compound  space group  theory  r2SCAN-calculated gap in the absence of spin-orbit effects [eV]
tetragonal CdSr₃F₈  I4/mmm  r2SCAN  5.88